Simulation summary

Crystal; Space group; Theory; Result
Sc2Pd3Au3; R32; r²SCAN; states at Fermi level with spin-orbit coupling 0.49 per eV per atom
Au2Zn3; P-3m1; r²SCAN; states at Fermi level with spin-orbit coupling 0.30 per eV per atom
Dy2Pt9Ge3; C2/c; r²SCAN; states at Fermi level with spin-orbit coupling 0.35 per eV per atom
Y2PtGe3; Fmmm; r²SCAN; states at Fermi level with spin-orbit coupling 0.43 per eV per atom
Ca6Bi3O2; I4/mmm; r²SCAN+rVV10; states at Fermi level with spin-orbit coupling 0.30 per eV per atom
BaSrAuIn; Amm2; r²SCAN; states at Fermi level with spin-orbit coupling 0.75 per eV per atom
MgHfAu6; C2/m; r²SCAN; states at Fermi level with spin-orbit coupling 0.33 per eV per atom
CaPt4B; P6/mmm; r²SCAN; "states at Fermi level with spin-orbit coupling 0.44 per eV per atom; cohesive energy with spin-orbit coupling 5.50 eV/atom"
Hf9W4Se; P63/mmc; r²SCAN; states at Fermi level with spin-orbit coupling 0.73 per eV per atom
TaCu2Zn3; P4/mmm; r²SCAN; "states at Fermi level with spin-orbit coupling 0.33 per eV per atom; cohesive energy with spin-orbit coupling 3.37 eV/atom"
ErAu4; I4/m; r²SCAN; states at Fermi level with spin-orbit coupling 0.28 per eV per atom
Nb5ZnSn3; P63/mcm; r²SCAN; states at Fermi level with spin-orbit coupling 0.61 per eV per atom
SrPdPt2Ga2; P-3m1; r²SCAN; states at Fermi level with spin-orbit coupling 0.38 per eV per atom
PdTl2; I4/mcm; r²SCAN; states at Fermi level with spin-orbit coupling 0.42 per eV per atom
PrMgSn; I4/mmm; r²SCAN; states at Fermi level with spin-orbit coupling 0.43 per eV per atom
TiTaB4; Immm; r²SCAN; "states at Fermi level with spin-orbit coupling 0.23 per eV per atom; cohesive energy with spin-orbit coupling 7.09 eV/atom"